Simulation summary

r2SCAN run on Ca1 O3 Si1 in P2_1/m finished: elastic modulus c44 = 29.5 GPa, elastic modulus c55 = 37.9 GPa, elastic modulus c66 = 41.7 GPa, elastic modulus c15 = 1.8 GPa, elastic modulus c25 = -4.3 GPa, elastic modulus c35 = 6.8 GPa
r2SCAN run on Y6Ag5Au in Cmmm finished: elastic modulus c11 = 120 GPa, elastic modulus c12 = 51.3 GPa, elastic modulus c13 = 57.9 GPa, elastic modulus c22 = 119 GPa, elastic modulus c23 = 57.8 GPa, elastic modulus c33 = 112 GPa
r2SCAN run on Ba3 Ga2 in Cmmm finished: elastic modulus c44 = 12.5 GPa, elastic modulus c55 = 15.1 GPa, elastic modulus c66 = 4.3 GPa
r2SCAN run on Ca1 Si1 Sr1 in Pnma finished: elastic modulus c44 = 28.3 GPa, elastic modulus c55 = 23.2 GPa, elastic modulus c66 = 31.7 GPa
r2SCAN run on Al1 Cu7 Zn4 in P-1 finished: elastic modulus c45 = 9.3 GPa, elastic modulus c46 = 12.4 GPa, elastic modulus c56 = -5.9 GPa
r2SCAN run on Ge2 Ti2 V1 in P4/mbm finished: elastic modulus c11 = 256 GPa, elastic modulus c12 = 95.3 GPa, elastic modulus c13 = 84.5 GPa, elastic modulus c33 = 214 GPa, elastic modulus c44 = 119 GPa, elastic modulus c66 = 99.8 GPa
r²SCAN+rVV10 run on LaSb3Te6 in P21/m finished: elastic modulus c11 = 57.0 GPa, elastic modulus c12 = 20.5 GPa, elastic modulus c13 = 16.6 GPa, elastic modulus c22 = 64.8 GPa, elastic modulus c23 = 15.3 GPa, elastic modulus c33 = 39.8 GPa
r²SCAN+rVV10 run on C26H22Ag2F14O4S2 in P-1 finished: elastic modulus c11 = 22.2 GPa, elastic modulus c12 = 8.2 GPa, elastic modulus c13 = 8.6 GPa, elastic modulus c22 = 21.8 GPa, elastic modulus c23 = 10.5 GPa, elastic modulus c33 = 30.3 GPa
r2SCAN run on La5Mg2 in C2/m finished: elastic modulus c11 = 42.7 GPa, elastic modulus c12 = 17.6 GPa, elastic modulus c13 = 16.7 GPa, elastic modulus c22 = 46.8 GPa, elastic modulus c23 = 23.5 GPa, elastic modulus c33 = 48.9 GPa
r2SCAN run on Li2 Nb1 O3 in Immm finished: elastic modulus c44 = 118 GPa, elastic modulus c55 = 73.3 GPa, elastic modulus c66 = 105 GPa
r²SCAN+U run on O5 Ti2 V1 in C2/c finished: elastic modulus c11 = 309 GPa, elastic modulus c12 = 137 GPa, elastic modulus c13 = 152 GPa, elastic modulus c22 = 283 GPa, elastic modulus c23 = 111 GPa, elastic modulus c33 = 316 GPa
r2SCAN run on Ba1 Cu2 O2 in I4_1/amd finished: elastic modulus c11 = 107 GPa, elastic modulus c12 = 39.6 GPa, elastic modulus c13 = 66.6 GPa, elastic modulus c33 = 158 GPa, elastic modulus c44 = 18.5 GPa, elastic modulus c66 = 16.1 GPa